With HSE06, we obtain for a neutral Ag vacancy in Mg6Ag2Ga (space group P-3m1) (36-atom cell) a density of states within about 0.4 eV of the Fermi energy of 0.266 states/eV per atom. With r2SCAN, we obtain for CoMnZrSi2 (space group I-4m2) a shortest Si–Si bond length of 2.32 Å, a minimum Co–Si interatomic distance of 2.34 Å, a minimum Mn–Si interatomic distance of 2.34 Å and a minimum Zr–Si interatomic distance of 2.89 Å.